compound & symmetry & functional & result \\
\hline
HfZr4N5 & I4/m & LDA & unit cell volume 230.9 Å³; number of atoms in the cell 20 \\
Mg$_2$O$_3$V & C2/m, #12 & HSE06 & unit cell volume 113.9 Å³; number of formula units Z 2 \\